Compound	Symmetry	System	Method	Remark	Result
Au6PdHf	C2	-	MACE-MPA-0 (machine-learned potential)	-	formation energy -0.27 eV/atom
HgPd5Se(001)	P4/mmm	terminated by half a layer of Se, with 2 Pd beneath	r2SCAN	-	outer atoms move out from slab middle (Se) -0.28 Å
LaAg5Te4	Immm	-	r2SCAN+rVV10	-	mean Bader basin volume (Ag) 22.9 Å³; mean Bader basin volume (La) 23.4 Å³; mean Bader basin volume (Te) 34.7 Å³
pseudowollastonite-type BaGeO3	-	K substitutional on Ba, Wyckoff 4c, x = 0.25, y = 0.25, z = 0	r2SCAN with HSE06 band edges	further charges may be stable	zero phonon line (electron capture at charge 0) 3.89 eV; relaxation energy (electron capture at charge 0) 1.23 eV; mean phonon energy (electron capture at charge 0) 56 meV; lower bound on the Huang Rhys factor (electron capture at charge 0) 21.9; classical barrier to nonradiative capture (electron capture at charge 0) 1.43 eV; emission peak if radiative (electron capture at charge 0) 2.66 eV
ordered Zr0.5Ti0.5O2	P2/c	-	r2SCAN	-	mean on site force constant (Zr) 296 N/m; mean on site force constant (Ti) 383 N/m; mean on site force constant (O) 224 N/m
SnBa3I8	C222	-	r2SCAN+rVV10	-	calculated band gap 3.32 eV
NbLaBa2O6(001)	C2/m	terminated by half a layer of La, with O beneath, from the bulk band edges	HSE06	-	surface ionization energy 3.81 eV
Yb2ZnSe4	Fd-3m	-	HSE06	-	calculated least direct gap 1.18 eV
Mo2TmCsO8	P-3m1	-	r2SCAN	-	electron mass (in the ab plane) 1.2 m_e; electron mass (along c) 4.3 m_e
AlInAs2(100) [zincblende (110)]/trigonal SiO2(01-11) stack	-	-	r2SCAN+rVV10 with HSE06 band edges	-	valence offset (film less substrate) 3.54 eV; conduction offset (film less substrate) -2.92 eV
Sn3V/ZrO2 interface	-	-	r2SCAN	a learned potential made the glass; this method failed a lab check: effective work function on HfO₂	effective work function 4.242 eV
SnIrRuIn	Imm2	-	PBEsol+DMFT	-	calculated band gap 0.00 eV
CoCuAs	P4/nmm	-	r2SCAN	-	colour CIELAB (L*) 73; colour CIELAB (a*) 2; colour CIELAB (b*) 2; colour CIELAB (C*) 3
ZrHf2GeO8(001)	I-42m	-	r2SCAN	-	surface semilocal electron affinity 3.16 eV; surface semilocal ionisation energy 8.01 eV
CuN4S4Cl2	Pnma	-	r2SCAN+rVV10	-	distance to the next valence band of its spin 0.00 eV
Cd3Ag6Sb4Se9S3	R3	-	r2SCAN	-	formation energy -0.34 eV/atom
AuHf2C	R-3m	-	r2SCAN	-	states at Fermi level with spin-orbit coupling 0.44 per eV per atom
AuAgS	P21/m	-	r2SCAN+rVV10 shifted to the HSE06 gap	-	calculated onset above band gap 0.02 eV; onset of direct absorption at 10 per μm 2.18 eV; direct absorption at 589 nm 7.7 per μm; efficiency of an ideal solar cell 0.5 μm thick by direct absorption 25.3 %
CuC2N3	Cmcm	Cd substitutional on Cu	r2SCAN+rVV10 with HSE06 band edges	-	zero phonon line (hole capture at charge 0) 2.26 eV; relaxation energy (hole capture at charge 0) 0.56 eV; mean phonon energy (hole capture at charge 0) 60 meV; classical barrier to nonradiative capture (hole capture at charge 0) 1.31 eV; emission peak if radiative (hole capture at charge 0) 1.70 eV; emission width at 300 K (hole capture at charge 0) 0.47 eV
Pt5SiAs	P4/mmm	-	r2SCAN	-	unscreened plasma energy of free electrons 3.63 eV; least unscreened plasma energy over polarisations 3.25 eV; lowest plasmon 17.32 eV; sunlight absorbed by an opaque piece 37 %; daylight through a 10 nm film 12 %; width of hyperbolic range 0.00 eV
RhAg4	I4/m	+2.4% uniaxial strain along [001]	HSE06	-	volume 16.8 Å³/atom
Cu7Au4Ge	P-1	-	r2SCAN	-	plasma frequency 5.55 eV; rms Fermi velocity 7.43 ×10⁵ m/s; resistivity times mean free path 12.5 ×10⁻¹⁶ Ω m²; lowest plasma frequency 5.03 eV; highest plasma frequency 6.14 eV; resistivity times mean free path along best axis 10.7 ×10⁻¹⁶ Ω m²
Fe2Rh5Cu	I4/mmm	-	r2SCAN	-	colour CIELAB (L*) 88; colour CIELAB (a*) -1; colour CIELAB (b*) 2; colour CIELAB (C*) 2
alumotantite (TaAlO4)	-	-	r2SCAN	-	vibrational free energy (50 K) 80 meV/atom; vibrational free energy (100 K) 80 meV/atom; vibrational free energy (200 K) 74 meV/atom; vibrational free energy (298 K) 62 meV/atom; vibrational free energy (600 K) -7 meV/atom; vibrational free energy (1000 K) -153 meV/atom
UGa3	Pm-3m	-	r2SCAN	-	magnetic moment 0.00 μB/atom
AlRhIrMg(110)	F-43m	6.4 Å slab	HSE12s	-	calculated band gap 0.00 eV
wadeite-type SnRb2Si3O9	-	for T = 600 K	r2SCAN	-	median free path (heat carriers) 12 nm; median speed (heat carriers) 3.0 km/s; median lifetime (heat carriers) 3.2 ps
Ge(TeO3)2	P21/c	temperature: 300	Boltzmann equation in PBEsol	-	mean lattice thermal conductivity at 300 K by the Boltzmann equation in PBEsol 5.19 W/(m K); lattice thermal conductivity in its worst direction at 300 K by the Boltzmann equation in PBEsol 3.00 W/(m K); ratio of the best direction's lattice thermal conductivity to the worst's at 300 K by the Boltzmann equation in PBEsol 2.80; mean width of the phonons, as a share of their frequency, at 300 K by the Boltzmann equation in PBEsol 1.53 %; share of the lattice thermal conductivity that is tunnelling between modes at 300 K by the Boltzmann equation in PBEsol 4.06 %
ordered K0.5Li0.5InI4	P-3	-	r2SCAN+rVV10	-	formation energy -0.91 eV/atom
CsAt2F	P4/mmm	-	r2SCAN+SOC	-	valence spin splitting 0.00 meV; valence spin splitting coefficient α 0.00 eV Å; conduction spin splitting 0.00 meV; conduction spin splitting coefficient α 0.00 eV Å
YMg5Rh6	Cmmm	(001) surface, ending in 3 Rh over YMg2	r2SCAN	-	work function 4.31 eV
Ba3Sc2F12	P4/mbm	-	r2SCAN	without LO-TO splitting	highest zone-center phonon 507 cm-1